DFT results

[HSE] glassy Al₄₀O₆₀, Ba dopant on an Al site, averaged over sites (remark: this method missed its lab check; a learned potential made the glass; only 3 of 6 sites gave a value): vertical CTL (0 → -1) vs. VBM = 2.82 eV, vertical transition level (0 → -1), depth below the conduction band minimum = 2.53 eV
[r2SCAN+rVV10 with HSE06 band edges] Ar(100)/GaAs(100) heterojunction: valence band lineup (film measured from the substrate) = -6.18 eV, conduction band lineup (film measured from the substrate) = 2.92 eV
[r2SCAN+rVV10 shifted to the HSE06 gap] C₃₀H₃₄Co₂N₄O₈ [#2]: photon energy at which the direct absorption coefficient reaches 1 μm⁻¹ = 3.75 eV, computed absorption onset relative to the band gap = 0.04 eV, direct optical absorption coefficient α at λ = 589 nm = 0.00 per μm, photovoltaic efficiency limit of a 0.5 μm film from direct optical transitions = 0.3 %
[r²SCAN] Ba₂CuF₆(104) slab [#139], 1.5 F (out of CuF₆) termination above Ba, CuF₄.₅ (out of CuF₆) and Ba: local magnetic moment of the topmost Cu atoms = 0.73 Bohr magnetons
[r2SCAN+DMFT at 600 K, paramagnetic] Nb₄VN₆ [#188], double counting: following, bands: r2scan, kelvin: 600: energy gap from paramagnetic DMFT = 0.0 eV, largest persistent on-site moment along one axis in the paramagnetic DMFT solution = 0.93 Bohr magnetons, largest unscreened (instantaneous) local moment along one axis within DMFT = 1.87 Bohr magnetons
[r²SCAN] K₄AmO₄ [#12]: mean atomic volume = 20 Å3/atom
[HSE06 with spin–orbit coupling] LaAl₃(BO₃)₄ [#155], holes: maximum S²σ/τ at 300 K = 4.6 ×10¹⁰ W/(m K² s), maximum S²σ/τ at 600 K = 7.5 ×10¹⁰ W/(m K² s), maximum S²σ/τ at 900 K = 8.7 ×10¹⁰ W/(m K² s)
[r2SCAN+rVV10] C₂₀H₁₄N₂ [#2]: computed E_gap = 3.0 eV
[SevenNet-l3i5 (machine-learned potential)] L12 NbRu₃, Al dopant on a Nb site, on 1 of 8 sublattice sites: substitution energy E_sub = -0.4 eV
[GGA-PBEsol] t-ZrO₂, Ba dopant on a Zr site, on 1 of 16 sublattice sites: substitution energy E_sub = 6.3 eV
[r²SCAN] Ti₂PdZn₃ [#65]: principal EFG component Vzz at the Pd site = 2.76 ×10²¹ V/m², quadrupole asymmetry parameter for palladium = 0.63, magnitude of the Pd quadrupole coupling constant = 44.1 MHz, highest-frequency Pd NQR line = 12.4 MHz
[PET-OMat-S (machine-learned potential)] TiIrHgAl [#216]: lowest optical phonon frequency at Γ (imaginary shown as negative) = 61.51 cm⁻¹
[r²SCAN] Ca₆GeO₈ [#225]: peak center of the strongest Raman line = 535 cm⁻¹, area % of the strongest Raman peak = 62, scattering efficiency of the strongest Raman-active phonon = 31 ×10⁻⁹ per cm per sr, total Raman scattering efficiency = 50 ×10⁻⁹ per cm per sr, average electronic contribution to the dielectric constant = 3.37
[HSE] Tb(HCO₂)₃ [#160], holes: maximum S²σ/τ at 300 K = 51 ×10¹⁰ W/(m K² s), maximum S²σ/τ at 600 K = 77 ×10¹⁰ W/(m K² s), maximum S²σ/τ at 900 K = 91 ×10¹⁰ W/(m K² s)
[r²SCAN] Ta2NbSb [P42/mmc]: N_5d(EF) of Ta in states/(eV·Ta atom) = 0.38, N_4d(EF) of Nb in states/(eV·Nb atom) = 0.39, N_5s(EF) of Sb in states/(eV·Sb atom) = 0.004, N_5p(EF) of Sb in states/(eV·Sb atom) = 0.021
[GGA-PBEsol] SnSi₃O₈ [#65]: mean atomic volume = 9 Å3/atom